DFT results

[PET-MAD-S 1.6 (machine-learned potential)] Ti4Pt5Pd (P4/mmm): conventional cell volume = 153.5 Å³, number of atoms in the cell = 10
[r2SCAN+U] NiPd3O6 (R3): volume of the unit cell (hexagonal axes, Z = 3) = 326.7 Å³